Simulation summary

compound	theory	remark	Cahill-Pohl minimum thermal conductivity at room temperature [W/(m K)]	high-temperature limit of the Cahill-Pohl minimum thermal conductivity [W/(m K)]	longitudinal sound speed c_L [km/s]	v_T [km/s]
amorphous As29Se53Te18	r²SCAN+rVV10	a learned potential made the glass; its conductivities tend to be high	0.25	0.25	2.16	1.13
Ge0.14Sb0.18Te0.51Se0.17 glass	r²SCAN+rVV10	a learned potential made the glass; its conductivities tend to be high	0.24	0.24	2.21	1.19
amorphous In53Ge22Zn13Al12 oxide	r²SCAN+rVV10	a learned potential made the glass	0.92	1.0	5.05	2.56
Zn0.42Ga0.3Sn0.14W0.14O1.57 glass	r²SCAN+rVV10	a learned potential made the glass	0.89	0.98	4.67	2.41